Simulation summary

rev-vdW-DF2 run on MnSeF (P3m1, No. 156) finished: a = 3.358 Å, c = 5.376 Å, theoretical density = 4.835 g cm⁻³, average distance from each atom to its closest neighbor = 2.276 Å, average distance between Mn and its 3 nearest neighbours = 2.169 Å
r²SCAN run on rock-salt BaSe (Fm-3m) finished: a = 6.645 Å, theoretical density = 4.897 g cm⁻³, average distance from each atom to its closest neighbor = 3.322 Å, average distance between Ba and its 6 nearest neighbours = 3.322 Å; vs expt.: a = 6.616 Å (rocksalt), density = 5.02 g/cm³ (B1)